Simulation summary

r²SCAN run on CuInF6 [R-3] (remark: without LO-TO splitting) finished: ω_max(Γ) = 587 1/cm
r²SCAN run on Sb3O7 [Imma] finished: density of states at the Fermi level = 0.055 per eV per atom
r²SCAN run on VNiRuPt [Pmmm, no. 47] finished: ρλ along the worst axis = 11.1 ×10⁻¹⁶ Ω m², degree of spin polarization of the current = -51 %
r²SCAN+rVV10 run on TaN(100)–ML Bi2Te3 interface finished: unrelaxed interfacial cleavage energy = 1.241 J/m², interfacial separation d_int = 2.814 Å, WF of the contact = 3.123 eV, VL shift on addition of the two-dimensional layer = 0.997 eV